* ZrVS4 (space group Pc), phosphorus incorporated on the sulfur sublattice (P_S) (site 3 of 4), 1 out of 16: PBEsol+DMFT maximum dynamically screened moment of a d shell in the paramagnetic state 1.191 μB, largest equal-time local magnetic moment of any d shell 2.008 μB
* ZnNiPdO4 (space group Imma): r2SCAN+U elastic stiffness C11 238 GPa, elastic stiffness C12 115 GPa, elastic stiffness C13 142 GPa, elastic stiffness C22 318 GPa, elastic stiffness C23 146 GPa, elastic stiffness C33 232 GPa
* La6Fe2Au (space group Immm): r2SCAN magnitude of the La spin magnetic moment with spin-orbit coupling 0.15 μB
* Ca2Ag3Au2 (space group C2/m): r2SCAN interband imaginary permittivity ε″ at 3 eV 4.6, interband imaginary permittivity ε″ at 5 eV 4.6